1. PmTm3S6 [#11]: r2SCAN hole effective mass at 3° from [10−1] 0.34 m_0, hole effective mass along the b axis 1.5 m_0, hole effective mass at 4° from [101] 2.0 m_0
2. Al8SiO14 [#26]: r2SCAN (remark: signs depend on the cell's orientation) d32 (SHG) 0.16 pm/V, d31 (SHG) 0.15 pm/V, d33 (SHG) -0.09 pm/V
3. ScMgPt [Cmcm]: r2SCAN K0 105 GPa
4. UFeAl [P-62m]: r2SCAN (remark: doubtful) ΔEf -0.13 eV atom⁻¹; vs observed: formation enthalpy = -74.1 kJ/mol (high-temperature calorimetry)
5. La2RhAu [#38]: r2SCAN DOS at EF with SOC 0.59 per eV per atom
6. Hf6ZnSe2 [#189]: r2SCAN DOS at EF with SOC 0.41 per eV per atom
7. Cd3Y4Fe2 [#10], no spin: r2SCAN (remark: doubtful: it includes the strain energy of another functional's geometry) E − EFM (reference started ferromagnetic) 506.6 meV per Fe atom
8. delafossite LaCuO2: r2SCAN zz component of the La electric-field-gradient tensor in its principal axis system 24.5 ×10²¹ V/m², EFG asymmetry (La) 0.00, absolute value of eQV_zz/h at the lanthanum nucleus 122 MHz, highest pure quadrupole resonance frequency of lanthanum 26.2 MHz, zz component of the Cu electric-field-gradient tensor in its principal axis system -9.53 ×10²¹ V/m², EFG asymmetry (Cu) 0.00
9. AuGe [#194]: vdW-DF3-opt1 average DOS within approximately ±0.2 eV of the Fermi level 0.333 states/eV per atom, average band velocity magnitude at EF 10.67 10⁵ m/s
10. alpha-Zn2V2O7: r2SCAN calculated Eg 2.80 eV
11. AgAuIn2Bi2 [#22]: r2SCAN volume per atom 25.0 Å^3/atom
12. Ruddlesden-Popper Sr3Mo2O7 [I4/mmm]: r2SCAN volume per atom 13.6 Å^3/atom
13. MgLi5 [#189]: r2SCAN (remark: without LO-TO splitting) highest Γ-point phonon frequency 325 1/cm
14. LiBS3 [#62]: r2SCAN absolute value of eQV_zz/h at the boron nucleus 0.189 MHz, highest pure quadrupole resonance frequency of boron 0.095 MHz
15. Rb2KPb2F7 [C2/m]: r2SCAN absolute value of eQV_zz/h at the potassium nucleus 4.23 MHz, highest pure quadrupole resonance frequency of potassium 2.14 MHz, zz component of the Pb electric-field-gradient tensor in its principal axis system -10.1 ×10²¹ V/m², EFG asymmetry (Pb) 0.03
16. Sn3MoF9 [#9]: r2SCAN+U ΔE_hull 38 meV per atom, crystal density 4.00 g/cm³, DFT+SOC formation energy -2.490 eV atom⁻¹
17. SrCu2Ga2Al [Cmcm]: r2SCAN avg. Im ε_inter for λ from 800 to 2500 nm 31
18. Sc2WIr5B2 [P4/mbm]: r2SCAN 3d-projected local density of states at the Fermi level per eV per scandium atom 0.28, 5d-projected local density of states at the Fermi level per eV per tungsten atom 1.35, 5d-projected local density of states at the Fermi level per eV per iridium atom 0.40, 2p-projected local density of states at the Fermi level per eV per boron atom 0.27
19. TaMn2Ga [#225], Ti incorporated on the Ta sublattice, 1 in 8: SCAN+rVV10 (remark: doubtful) average DOS within approximately ±0.4 eV of the Fermi level 0.582 states/eV per atom, electron spin polarization in an energy window around EF -8.48 %, net spin magnetization integrated over the cell 41.55 Bohr magnetons, largest atomic spin magnetic moment 3.188 Bohr magnetons
20. KBi(CO3)2 [#15]: r2SCAN shifted to the HSE06 gap RI (long-wavelength limit) 1.76, electronic dielectric constant 3.11, refractive index at 589 nm 1.79, birefringence in the long-wavelength limit 0.131, Δn(589 nm) 0.139, Abbe no. 38
21. MnPd7Sb2 [#139]: r2SCAN ε2^inter(0.5 eV) 57, ε2^inter(0.75 eV) 36, ε2^inter(1 eV) 24, ε2^inter(1.25 eV) 21, ε2^inter(1.5 eV) 25, ε2^inter(2 eV) 22
22. Sr2GaSbTe5 [#36]: r2SCAN+rVV10 pressure coefficient of the band gap dE_g/dP -8.1 meV/GPa, calculated derivative of the band gap with respect to ln V 0.29 eV, calculated aV (lowest direct gap) 0.12 eV, bulk modulus under hydrostatic loading 36.4 GPa
23. TiCrB2 [Amm2]: r2SCAN ωp 2.34 eV, root-mean-square Fermi velocity 3.40 ×10⁵ m/s, λ × ρ0 33.2 ×10⁻¹⁶ Ω m², smallest intraband plasma frequency 1.92 eV, maximum Drude plasma frequency 2.57 eV, ρλ product along the best axis 27.9 ×10⁻¹⁶ Ω m²
24. MgV8(PO4)12 [#1]: r2SCAN+U effective hole mass along a direction 3° from the a axis 11 m_0, mh* (3° from b) 28 m_0